| compound | space group | functional | remark | result |
|---|---|---|---|---|
| Ag₂O₅Si | P-1, #2 | DFT-r2SCAN | - | cell volume 232.0 Å³; number of formula units Z 2 |
| bcc barium | - | PET-OMat-S (machine-learned potential) | - | cell volume (2 atoms) 127.7 Å³ |
| CMoSiV | P3m1, #156 | DFT-PBEsol | - | cell volume (4 atoms) 46.79 Å³; volume per atom 11.70 Å³ |
| Ba2MgSO6 | Fm-3m | DFT (LDA) | - | cell volume 456.1 Å³; number of atoms in the cell 40 |
| Cr2O | P-3m1 | HISS | not the ground state; doubtful | cell volume (Z = 1) 27.78 Å³; volume per atom 9.258 Å³ |
| rock-salt calcium sulfide | Fm-3m, #225 | DFT-HSE06 | - | cell volume (8 atoms) 185.3 Å³; volume per atom 23.16 Å³ |
| AlInPSb | P3m1, #156 | PET-OMat-S (machine-learned potential) | - | cell volume 111.8 Å³; number of formula units Z 1 |
| AlAs₂Ga₃P₂ | Cm, #8 | PBEsol+D3 | - | cell volume 342.7 Å³; number of atoms in the cell 16 |
| PtTl₂ | I4/mcm, #140 | DFT (LDA) | - | cell volume (Z = 4) 255.1 Å³ |
| GaSnTi₄ | P-6m2, #187 | SevenNet-0 (machine-learned potential) | - | cell volume 104.7 Å³; number of formula units Z 1; volume per atom 17.44 Å³ |
| MgNaSb | F-43m, #216 | rSCAN | - | cell volume (12 atoms) 334.7 Å³ |
| MnNi₅Pt₆ | P2/m, #10 | DFT-PBEsol | - | cell volume 155.5 Å³; number of formula units Z 1; volume per atom 12.96 Å³ |
| Al₃CaFe₂ | P4/mmm, #123 | DFT-r2SCAN | - | cell volume (6 atoms) 97.59 Å³ |
| CrVO(PO4) | C2/c | DFT-r2SCAN | - | cell volume 349.8 Å³; number of atoms in the cell 32 |
| CoNiPd₂ | P-6m2, #187 | DFT-HSE06 | - | cell volume (8 atoms) 111.6 Å³; volume per atom 13.95 Å³ |
| Ge₅Si₂Sn | Pmm2, #25 | DFT-PBEsol | - | cell volume 187.7 Å³; number of formula units Z 1 |
| magnesium sulfide | F-43m, #216 | DFT-r2SCAN | - | cell volume (8 atoms) 180.7 Å³; volume per atom 22.59 Å³ |
| yttrium scandate | R-3c, #167 | SevenNet-l3i5 (machine-learned potential) | - | cell volume (hexagonal axes, Z = 6) 384.2 Å³ |
| AgAsClIn | I2₁2₁2₁, #24 | DFT (LDA) | - | cell volume (16 atoms) 411.0 Å³ |
| AlN₂Sc₃ | P6₃/mmc, #194 | DFT-r2SCAN | - | cell volume 174.4 Å³; number of formula units Z 2 |
| InNiPdTi | F-43m, #216 | DFT-PBEsol | - | cell volume 240.2 Å³; number of formula units Z 4 |
| BiLuO₈PY | I-4m2, #119 | DFT-PBEsol | - | cell volume 324.4 Å³; number of formula units Z 2 |
| Dy₄Hg₅Zn₂ | P2/m, #10 | r2SCAN+rVV10 | - | cell volume (11 atoms) 254.9 Å³; volume per atom 23.17 Å³ |
| CuLaYZn | F-43m, #216 | PET-MAD-S 1.6 (machine-learned potential) | - | cell volume (16 atoms) 374.2 Å³ |
| Al₃W | I4/mmm, #139 | SevenNet-l3i5 (machine-learned potential) | - | cell volume 120.9 Å³; number of formula units Z 2 |
| quartz (silica) | P3₁21, #152 | SevenNet-l3i5 (machine-learned potential) | - | cell volume (Z = 3) 120.8 Å³ |
| C7H3F2Sb | P21/m | r2SCAN+D3(BJ) | - | cell volume (Z = 2) 331.7 Å³ |
| Ba₂N₂Ni₃ | Aea2, #41 | DFT-r2SCAN | - | cell volume (Z = 4) 539.3 Å³ |
| Ga₁₂Gd₄Pd | Im-3m, #229 | DFT-r2SCAN | - | cell volume (34 atoms) 639.9 Å³ |
| Ga₃SiTeZr | P4/nmm, #129 | DFT-r2SCAN | - | cell volume 246.0 Å³; number of formula units Z 2 |
| Hf₃NbO₈ | C222, #21 | DFT-PBEsol | - | cell volume (Z = 2) 325.5 Å³; volume per atom 13.56 Å³ |
| Au₂Ta | P6/mmm, #191 | SCAN | - | cell volume 50.59 Å³; number of formula units Z 1; volume per atom 16.86 Å³ |